DFT results

formula; symmetry; theory; remark; result
Ba10Co7Ir3O30; Cm; r2SCAN+U; -; "density ρ 6.98 g/cm3; E_form (SOC) -1.953 eV/atom"
amorphous Si0.75Al0.16Y0.09Ox; -; a learned potential; -; "density ρ 2.504 g/cm3; number density of atoms 68.429 atoms/nm³; mean cation co-ordination number 4.207"
amorphous Hf0.5Zr0.27Al0.13Nb0.1Ox; -; r2SCAN+rVV10; a learned potential made the glass; density ρ 7.18 g/cm3
GeSi2Se6; Fdd2; r2SCAN+rVV10; -; "density ρ 3.97 g/cm3; E_compound − E_competing phases 9 meV/atom; cohesive energy Ec 3.75 eV/atom"
amorphous TiTeOx (Ti:Te = 57:43); -; r2SCAN+rVV10; a learned potential made the glass; density ρ 4.70 g/cm3
orthorhombic Y2ScAlN4; Cmmm, orthorhombic; GGA-PBEsol; -; "density ρ 5.116 g/cm3; mean nearest-neighbour (NN) spacing 2.222 Å; lattice constant a 6.504 Å; lattice constant b 9.401 Å; unit-cell edge length c 3.246 Å; average distance from the Al site to its 6 nearest neighbors 2.291 Å"
amorphous Hf0.69Lu0.24Zr0.07Ox; -; r2SCAN+rVV10; a learned potential made the glass; density ρ 9.01 g/cm3
orthorhombic FeSc3O6; Pcca, orthorhombic; r2SCAN+U; -; "density ρ 4.13 g/cm3; E_compound − E_competing phases 23 meV/atom"